Q: What does r2SCAN+rVV10 give for glassy Se0.88As0.12 (remark: a learned potential made the glass; its conductivities tend to be high)?
A: The Cahill-Pohl lower limit to the thermal conductivity at room temperature is 0.23 W m-1 K-1, the high-temperature amorphous limit of thermal conductivity (Cahill–Pohl) is 0.23 W m-1 K-1, the longitudinal elastic wave speed is 2.01 km/s and the transverse sound velocity vt is 1.04 km/s.